According to r2SCAN+U, K3VP2O8 (P-3m1) has a number of 2p electrons per oxygen atom in filled states of 5.1 and an occupied O 2p band centre relative to the VBM of -3.80 eV.
According to r2SCAN+rVV10, Cmcm ZrSi(010) on I4/mmm Mn2Au(001) has a work of separation per unit area of 2.70 J/m2, a shortest distance across the interface of 2.28 Å and an interfacial contact potential of 0.52 eV.
At the r2SCAN+U level, double perovskite MnNiSm2O6 (for T = 300 K) shows a lattice component of thermal conductivity (κl) of 6.9 W/mK, a monoisotopic lattice thermal conductivity of 7.1 W/mK, a κph with boundary scattering for 100 nm grains of 4.1 W/mK, a lattice thermal diffusivity of 2.4 mm²/s, a CV/V of 2.89 MJ/(m³ K) and a heat-capacity-weighted anharmonic linewidth-to-frequency ratio in percent of 1.8.
At the r²SCAN level, CdCu2GeTe2S2 (C2) (for T = 300 K) shows a cutoff frequency for 50% of the phonon heat transport of 28 cm^-1 and a cutoff frequency for 90% of the phonon heat transport of 57 cm^-1.
According to r²SCAN, Sc2P3N7 (P-421m) has an ωLO,max of 1186 cm^-1.
According to r²SCAN, CaLa2TiO6 (P21/c) has an energy above the convex hull of 6 meV per atom, a cohesive energy of the solid of 6.75 eV atom⁻¹ and a calculated density of 5.65 g cm⁻³.
According to r2SCANh, In15EuTe7Se16I (P1) has a calculated VBM–CBM gap of 1.2 eV.
According to r²SCAN, Al4CuPd3Ca2 (P-4m2) has an average Bader volume of Ca of 14.0 Å³, an average Bader volume of Pd of 31.9 Å³, an average Bader volume of Cu of 21.6 Å³ and an average Bader volume of Al of 10.4 Å³.
According to GGA-PBEsol, a sheet of PuI3 has a maximum spin magnetic moment on a single atom of 4.937 μ_B.
At the r²SCAN level, Ga2IrNi9 (P4/mmm) shows a width of the photon-energy range with hyperbolic dispersion of 0.00 eV and an average imaginary part of the interband relative permittivity (800–2500 nm) of 57.
According to r²SCAN, the CoRuBaO5 (010) surface (C2/c) (9.3 Å thick film) (remark: doubtful) has a net magnetization of 0.2 Bohr magnetons per atom.
At the r²SCAN level, Ir6La4O19 (I23) shows an EFG Vzz (La) of 9.65 ×10²¹ V/m², an EFG asymmetry (La) of 0.06, a La quadrupolar coupling magnitude of 48.0 MHz and a highest nuclear quadrupole resonance frequency of lanthanum of 10.3 MHz.
According to HSE, lithium at the strontium position in SrBa2TeO6 (R-3) has a (0/+) thermodynamic transition level above the valence band edge of 0.66 eV, a (0/+) thermodynamic transition level below the conduction band edge of 4.61 eV, a (-/0) thermodynamic transition level above the valence band edge of 0.67 eV and a (-/0) thermodynamic transition level below the conduction band edge of 4.61 eV.
At the r2SCAN+rVV10 level, 1T-HfS2 (P-3m1) (at 600 K) shows a cutoff frequency for 50% of the phonon heat transport of 45 cm^-1 and a cutoff frequency for 90% of the phonon heat transport of 121 cm^-1.
According to HSE, Ra2Mn3Sb2O2 (I4/mmm) has a calculated VBM–CBM gap of 0.8 eV.
According to HSE06+SOC, mobile electrons in Ca2SrO3 (P-3m1) has a Seebeck coefficient at 600 K and a carrier concentration of 1e+18 cm⁻³ of -613 uV/K, a Seebeck coefficient at 600 K and a carrier concentration of 1e+19 cm⁻³ of -415 uV/K, a Seebeck coefficient at 600 K and a carrier concentration of 1e+20 cm⁻³ of -224 uV/K and a Seebeck coefficient at 600 K and a carrier concentration of 1e+21 cm⁻³ of -73 uV/K.